formula & symmetry & case & method & tensile surface stress averaged over directions [N/m] \\
\hline
(100)-oriented Y5Ru2 surface & C2/c & top layer Y, then Ru & r2SCAN & 1.3 \\
Ni2ZrSb & P63/mmc & (10-12) surface, ending in Ni over NiZr & r2SCAN & 2.5 \\
(10-12)-oriented SrZn2As2 surface & P-3m1 & top layer half a layer of Sr, then Zn & r2SCAN & 0.2 \\
(100)-oriented Sc3RuGa2 surface & P4/mmm & top layer half a layer of Sc, then RuGa2 & r2SCAN & 2.0 \\
Na2PtC2 & P-3m1 & (11-20) surface, ending in Na2PtC2 over Na2PtC2 & r2SCAN & 0.0 \\
(001)-oriented Zr21S8 surface & I4/m & top layer Zr21S8, then Zr21S8 & r2SCAN & 1.7 \\
(001)-oriented Y4ZrN5 surface & I4/m & top layer Y4ZrN5, then Y4ZrN5 & r2SCAN & 2.4 \\
(110)-oriented Sr3Ir4In4 surface & I-43m & top layer half a layer of Sr, then In & r2SCAN & 1.1 \\
BaCuO2(O2) & P-1 & (001) surface, ending in O over BaO & r2SCAN & 0.4 \\
(012)-oriented V6O13 surface & Fmmm & top layer 0.5 O (out of VO), then V & r2SCAN & 0.6 \\
(100)-oriented G-phase Ti6Ni7Al16 surface & - & top layer half a layer of Ni, then Ti & r2SCAN & 0.7 \\
(100)-oriented Ti4SiC2 surface & Cmcm & top layer Ti4SiC2, then Ti4SiC2 & r2SCAN & 2.2 \\